Simulation summary

Sr₃GeO (Pnma) by r²SCAN+rVV10 → principal EFG component Vzz at the Ge site -2.57 ×10²¹ V/m², germanium electric field gradient (EFG) asymmetry parameter 1, absolute value of eQV_zz/h at the germanium nucleus 12.2 MHz, position of the highest-frequency peak in the germanium NQR spectrum 1.86 MHz, principal EFG component Vzz at the O site 0.169 ×10²¹ V/m², oxygen electric field gradient (EFG) asymmetry parameter 0.34
PbTiO₃(100) [P4mm] with a WN(10-10) [P-6m2] overlayer by r²SCAN+rVV10 → shortest distance across the interface 2.13 Å, interfacial dipole shift 1.05 eV
YInRu₂O₇ (Imma) by SevenNet-l3i5 (machine-learned potential) (remark: not the ground state) → B0 168 GPa
HfMo₄Se₁₀ (P-3m1) by PBEsol+DMFT → long-time d-shell moment in the paramagnet (maximum over sites) 0.183 μ_B, largest instantaneous d-shell magnetic moment 1.834 μ_B, mass enhancement m*/m 1.122